Task: estimate the r2SCAN+rVV10 result for C₁₀H₂₄Br₃HgN in P1̄.
Answer: N 2p PDOS per atom integrated over occupied states 3.0, mean energy of the filled nitrogen 2p states measured from the valence band edge -6.72 eV, H 1s PDOS per atom integrated over occupied states 0.7, mean energy of the filled hydrogen 1s states measured from the valence band edge -4.89 eV, Hg 5d PDOS per atom integrated over occupied states 10 and mean energy of the filled mercury 5d states measured from the valence band edge -5.40 eV

Task: estimate the r2SCAN result for Pd₉Sc₂Sn in P4/mmm.
Answer: L* 81, a* (CIELAB colour) -2, CIELAB b* (+ yellow, − blue) -6 and chroma C* 6

Task: estimate the HSE06 result for orthorhombic LaO₃Y.
Answer: E_f -3.61 eV per atom

Q: What does r2SCAN+rVV10 give for a cubic YZn(100)/orthorhombic SrHfO₃(101) stack?
A: The minimum atom–atom distance between film and substrate is 2.30 angstrom and the interface dipole is 1.36 eV.

Task: estimate the r2SCAN+rVV10 result for orthorhombic perovskite-structured NaTaO₃(120) with a V(110) overlayer (remark: this method failed a lab check: a work of adhesion's change between two substrates).
Answer: reversible work per unit area to separate the interface into two free surfaces 2.11 J/m^2, work of adhesion (capped at twice the metal surface energy) 2.11 J/m^2 and contact angle θ 106 degrees

Q: What does r2SCAN give for RuTh in Cmcm?
A: The Re(ε) at 633 nm is 1.9 and the imaginary part of the dielectric constant at a wavelength of 633 nm is 27.

Task: estimate the r2SCAN result for BaCa₂Pd₂ in C2/m.
Answer: Drude plasma energy ħΩ_p 2.93 eV, rms electron group velocity at EF 4.57 ×10⁵ m/s, ρλ 28.2 ×10⁻¹⁶ Ω m², lowest plasma frequency ωp 2.81 eV, maximum plasma frequency 3.11 eV and ρλ product along the best axis 25.0 ×10⁻¹⁶ Ω m²

Q: What does r2SCAN give for In₂O₄Zn in Pnma?
A: The band gap pressure coefficient is 11.0 meV/GPa, the calculated band-gap deformation potential dE_g/d ln V is -1.22 eV, the calculated dE_g^dir/d ln V is -1.19 eV and the bulk modulus is 111 GPa.